First-principles data

Crystal, Symmetry, Theory, "Thermopower S (undoped, a direction, 900 K) [uV/K]", Intrinsic b-axis thermopower at 900 K [uV/K], Undoped thermopower at 900 K with ∇T along c [uV/K]
GeO, "Pmn21, no. 31", HSE06+SOC, -506, -73, 285